DFT results

Formula & Space group & Theory & Remark & Result \\
\hline
rhombohedral CsRu(SO4)2 & R-3 & DFT (r2SCAN) & - & ⟨μ_spin(Ru)⟩ including induced moments 1 μ_B \\
wurtz-kesterite Li2CoSnS4 & - & DFT (r2SCAN) & - & ⟨μ_spin(Co)⟩ including induced moments 3 μ_B \\
CoTa2F12 & P-1 & r2SCAN+U+rVV10 & - & ⟨μ_spin(Co)⟩ including induced moments 3 μ_B \\
cubic CaNi4Ag & F-43m & DFT (r2SCAN) & - & ⟨μ_spin(Ni)⟩ including induced moments 0.46 μ_B \\
tetragonal ZnNi2O4 & I41/amd & r2SCAN+U & - & ⟨μ_spin(Ni)⟩ including induced moments 1 μ_B \\
C4H8CrO5 & C2/c & r2SCAN+U+rVV10 & - & ⟨μ_spin(Cr)⟩ including induced moments 4 μ_B \\
cubic YZnF6 & Fm-3m & DFT (r2SCAN) & - & ⟨μ_spin(Zn)⟩ including induced moments 1 μ_B \\
tetragonal Ti2VNi & P4/mmm & DFT (r2SCAN) & - & ⟨μ_spin(V)⟩ including induced moments 0.89 μ_B \\
A-site-ordered perovskite BaLaCo2O6 & - & DFT (r2SCAN) & - & ⟨μ_spin(Co)⟩ including induced moments 3.18 μ_B \\
Sr2PtAlO6 & R-3m & DFT (r2SCAN) & - & ⟨μ_spin(Pt)⟩ including induced moments 0.94 μ_B \\
Ag5CoF8 & I-4 & r2SCAN+U & - & ⟨μ_spin(Co)⟩ including induced moments 3 μ_B \\
monoclinic NaIrF5 & C2/c & DFT (r2SCAN) & Some of its fitted couplings may be false, so none of these values can be relied on & ⟨μ_spin(Ir)⟩ including induced moments 1 μ_B \\
monoclinic Sr2CoSbO6 & P21/c & DFT (r2SCAN) & - & ⟨μ_spin(Co)⟩ including induced moments 3.89 μ_B \\
orthorhombic NbVGa & Imma & DFT (r2SCAN) & The state that began with all its spins parallel has lost its moments, and lies 8.0 meV per spin above this order in r2SCAN, which is far less than parallel spins do in the model. So its spins don't follow the model, and none of these values can be relied on & ⟨μ_spin(V)⟩ including induced moments 0.59 μ_B \\
rhombohedral BaFe2O(BO3)2 & R32 & r2SCAN+U & - & ⟨μ_spin(Fe)⟩ including induced moments 5 μ_B \\
trigonal ZnFeNpO6 & P-31c & r2SCAN+U & - & ⟨μ_spin(Fe)⟩ including induced moments 5 μ_B \\
orthorhombic LuCoSn & Pnma & DFT (r2SCAN) & - & ⟨μ_spin(Co)⟩ including induced moments 1.21 μ_B \\